Calculated properties

According to PBE0, of the electrons alone, at long wavelengths, Ba3CaO4 (barium calcium oxide) (Amm2, no. 38) has a birefringence of 0.017 and a refractive index of 1.888.